* Y$_{2}$PdSn$_{3}$ (space group Cm): DFT (r2SCAN) real part of the dielectric constant at a wavelength of 633 nm 1.5, imaginary permittivity ε″ at 633 nm 23